Simulation summary

platinum indium gallium oxide PtIn6Ga2O8 [Fm-3m], (110) surface, a half-occupied layer of In termination above 2 O by r2SCAN => theoretical gap at face 0.67 eV